CuLiO2 [C2/m], 300 K by r2SCAN meta-GGA => frequency ω at which the normalized cumulative κ_L reaches 50% 143 cm-1, frequency ω at which the normalized cumulative κ_L reaches 90% 252 cm-1
LuCuO2 [R-3m], at 300 K by r2SCAN meta-GGA => frequency ω at which the normalized cumulative κ_L reaches 50% 46 cm-1, frequency ω at which the normalized cumulative κ_L reaches 90% 123 cm-1
AuSiP [R3m], at 600 K by r2SCAN meta-GGA => frequency ω at which the normalized cumulative κ_L reaches 50% 116 cm-1, frequency ω at which the normalized cumulative κ_L reaches 90% 219 cm-1
ZnBa2S3 [Pnma], 300 K by r2SCAN+rVV10 => frequency ω at which the normalized cumulative κ_L reaches 50% 38 cm-1, frequency ω at which the normalized cumulative κ_L reaches 90% 91 cm-1
MgCdSe2 [Cm], at 300 K by r2SCAN+rVV10 => frequency ω at which the normalized cumulative κ_L reaches 50% 29 cm-1, frequency ω at which the normalized cumulative κ_L reaches 90% 81 cm-1
InYBa2O5 [Cmc21], 600 K by r2SCAN meta-GGA => frequency ω at which the normalized cumulative κ_L reaches 50% 57 cm-1, frequency ω at which the normalized cumulative κ_L reaches 90% 196 cm-1
NiKPS4 [P42/mnm], 300 K by r2SCAN+rVV10 => frequency ω at which the normalized cumulative κ_L reaches 50% 67 cm-1, frequency ω at which the normalized cumulative κ_L reaches 90% 233 cm-1
Ga2Mn2Se5 [P-3m1], 300 K by r2SCAN+rVV10 => frequency ω at which the normalized cumulative κ_L reaches 50% 44 cm-1, frequency ω at which the normalized cumulative κ_L reaches 90% 97 cm-1
Co3V2O8 [Cmc21], at 300 K by r2SCAN+U => frequency ω at which the normalized cumulative κ_L reaches 50% 66 cm-1, frequency ω at which the normalized cumulative κ_L reaches 90% 141 cm-1
CuDyBaTe3 [Cmcm], 600 K by r2SCAN+rVV10 => frequency ω at which the normalized cumulative κ_L reaches 50% 34 cm-1, frequency ω at which the normalized cumulative κ_L reaches 90% 89 cm-1
GaTe [R3m], 300 K by r2SCAN+rVV10 => frequency ω at which the normalized cumulative κ_L reaches 50% 43 cm-1, frequency ω at which the normalized cumulative κ_L reaches 90% 75 cm-1
beta-K2SO4-type Ba2SiO4, 300 K by r2SCAN meta-GGA => frequency ω at which the normalized cumulative κ_L reaches 50% 47 cm-1, frequency ω at which the normalized cumulative κ_L reaches 90% 241 cm-1
Nb3S4 [P63/m], 600 K by r2SCAN meta-GGA => frequency ω at which the normalized cumulative κ_L reaches 50% 79 cm-1, frequency ω at which the normalized cumulative κ_L reaches 90% 143 cm-1
cubic InP [F-43m], 300 K by r2SCAN+rVV10 => frequency ω at which the normalized cumulative κ_L reaches 50% 49 cm-1, frequency ω at which the normalized cumulative κ_L reaches 90% 87 cm-1
Fe3Ti2Sb2 [R3m], 600 K by r2SCAN meta-GGA => frequency ω at which the normalized cumulative κ_L reaches 50% 79 cm-1, frequency ω at which the normalized cumulative κ_L reaches 90% 189 cm-1
Mn2SrP2 [I4/mmm], 300 K by r2SCAN meta-GGA => frequency ω at which the normalized cumulative κ_L reaches 50% 69 cm-1, frequency ω at which the normalized cumulative κ_L reaches 90% 159 cm-1